Calculated properties

[a fit to the RPA's screening (on r²SCAN's bands)] c-Na3SbS4: inverse screening radius = 1.18 Å⁻¹